First-principles data

At the spin-polarised G0W0 from r2SCAN (with PBEsol+U's spin-orbit coupling added) level, Mn<sub>2</sub>Sr<sub>2</sub>O<sub>5</sub> [No. 55] (start: r²SCAN) shows a G0W0 quasiparticle band gap including spin-orbit coupling (r2SCAN starting point) of 2.71 eV, an energy separation between spin-up and spin-down conduction band minima from single-shot GW on r2SCAN with SOC of 0.00 eV and an onset of unoccupied d states measured from the conduction band bottom (G0W0+SOC, r2SCAN starting point) of 0.00 eV.